Computed values

[DFT (r2SCAN)] Fe2Pt3 (space group No. 43): crystal density = 16.00 g/cm³, decomposition energy (negative if stable) = 86 meV per atom, cohesive energy = 5.51 eV per atom, DOS at EF = 0.65 per eV per atom
[DFT (r2SCAN)] Ni2V2O7 (space group No. 14): crystal density = 4.48 g/cm³, decomposition energy (negative if stable) = -6 meV per atom, cohesive energy = 5.59 eV per atom
[DFT (r2SCAN)] amorphous Ni45Fe31B24 (remark: a learned potential made the glass): mass per unit volume = 7.827 g/cm³, average number of nearest neighbors per atom = 11.95, mean bond length = 2.399 Å, ΔE_form = -0.048 eV per atom
[r²SCAN+rVV10] MnCuZnP2 (space group No. 26): crystal density = 5.26 g/cm³, decomposition energy (negative if stable) = 124 meV per atom, cohesive energy = 3.51 eV per atom, DOS at EF = 0.25 per eV per atom
[DFT (r2SCAN)] NaInTe2 (space group R-3m): crystal density = 5.37 g/cm³, decomposition energy (negative if stable) = 47 meV per atom, cohesive energy = 2.71 eV per atom
[r²SCAN+rVV10] amorphous Hf0.39Al0.38Zr0.23O1.81 (remark: a learned potential made the glass): mass per unit volume = 6.441 g/cm³, elastic modulus = 139.782 GPa, mean cation coordination number = 5.712, mean bond length = 2.020 Å, ΔE_form = -3.518 eV per atom
[DFT (r2SCAN)] Pd3RhSe4 (space group No. 10): crystal density = 7.73 g/cm³, decomposition energy (negative if stable) = 89 meV per atom, cohesive energy = 3.80 eV per atom, DOS at EF = 0.50 per eV per atom
[DFT (r2SCAN)] SrPt4Bi (space group No. 216): crystal density = 15.3 g/cm³
[r²SCAN+rVV10] Sb3S4 (space group No. 62): crystal density = 4.56 g/cm³, decomposition energy (negative if stable) = 38 meV per atom, cohesive energy = 3.22 eV per atom
[DFT (r2SCAN)] ScRhBi2 (space group P4/nmm): crystal density = 10.2 g/cm³
[DFT (r2SCAN)] AlCr2Te4 (space group Fd-3m): crystal density = 5.56 g/cm³, decomposition energy (negative if stable) = 33 meV per atom, cohesive energy = 3.26 eV per atom, DOS at EF = 0.34 per eV per atom
[DFT (r2SCAN)] SrAl3Ge2 (space group No. 164): crystal density = 3.91 g/cm³, cohesive energy = 3.75 eV per atom, DOS at EF = 0.146 per eV per atom
[DFT (r2SCAN)] Y3CuTe5 (space group Cmcm): crystal density = 5.43 g/cm³, decomposition energy (negative if stable) = 33 meV per atom, cohesive energy = 4.46 eV per atom
[r²SCAN+rVV10] amorphous Si62Al26Li12 oxide (remark: a learned potential made the glass): volumetric mass density = 2.42 g/cm³
[DFT (r2SCAN)] Nd2SbO2 (space group No. 139): crystal density = 6.71 g/cm³, decomposition energy (negative if stable) = -34 meV per atom, DOS at EF = 0.15 per eV per atom
[rev-vdW-DF2] Ga8SbBr8Cl7 (space group C2): crystal density = 3.54 g/cm³, decomposition energy (negative if stable) = 75 meV per atom
[r²SCAN+rVV10] amorphous In0.6Ga0.35Sn0.05Ox (remark: a learned potential made the glass): volumetric mass density = 6.46 g/cm³
[DFT (r2SCAN)] CaNb2O5 (space group No. 59): crystal density = 4.622 g/cm³, average nearest-neighbor distance = 1.958 Å, length of lattice vector a = 3.669 Å, cell length b = 12.22 Å, unit-cell parameter c = 4.902 Å, average distance from the Nb site to its first coordination shell = 1.799 Å
[r²SCAN+rVV10] Li3CuTe2 (space group No. 115): crystal density = 4.46 g/cm³, decomposition energy (negative if stable) = 58 meV per atom, cohesive energy = 3.18 eV per atom
[DFT (r2SCAN)] YAgTe2 (space group No. 12): crystal density = 6.493 g/cm³, average nearest-neighbor distance = 3.055 Å, length of lattice vector a = 7.545 Å, cell length b = 4.357 Å, unit-cell parameter c = 7.032 Å, β angle of the conventional unit cell = 90.07 deg [observed: YAgTe2 (trigonal, CuScS2 type, P3m1): density 6.6 g/cm³ (X-ray)]
[r²SCAN+D3(BJ)] VMoSe3Te (space group Imm2): crystal density = 6.497 g/cm³, average nearest-neighbor distance = 2.542 Å, length of lattice vector a = 3.377 Å, cell length b = 26.51 Å, unit-cell parameter c = 5.839 Å, average distance between V and its 6 nearest neighbours = 2.502 Å
[r²SCAN+rVV10] Tl4RaSe7 (space group No. 7): crystal density = 7.00 g/cm³, decomposition energy (negative if stable) = 84 meV per atom, cohesive energy = 3.07 eV per atom
[DFT (r2SCAN)] BaCaSi4 (space group No. 119): crystal density = 3.471 g/cm³, average nearest-neighbor distance = 2.625 Å, length of lattice vector a = 4.477 Å, unit-cell parameter c = 13.83 Å, average distance from the Ba site to its 12 nearest neighbors = 3.332 Å
[DFT (r2SCAN)] AgAuAl2Se4 (space group No. 82): crystal density = 5.740 g/cm³, average nearest-neighbor distance = 2.460 Å, length of lattice vector a = 5.946 Å, unit-cell parameter c = 11.04 Å, average distance from the Al site to its 4 nearest neighbors = 2.400 Å